DFT results

Calculations on V2ON [P4/mmm] with r²SCAN yield a unit cell volume of 35.19 Å³ and a number of atoms in the cell of 4.

With PET-OMat-S (machine-learned potential), we obtain for monoclinic CaLa2Ni4Ga2 [C2/m, No. 12] a cell volume V of 351.4 Å³ and a number of formula units Z of 2.

Calculations on trigonal RbLiZrF6 [P312, No. 149] with r²SCAN+rVV10 yield a cell volume V (Z = 1) of 150.7 Å³.

With OFR2, we obtain for tetragonal HfCu2Zn [P4/mmm, No. 123] a conventional cell volume of 58.77 Å³, a number of atoms in the cell of 4 and a volume per atom of 14.69 Å³.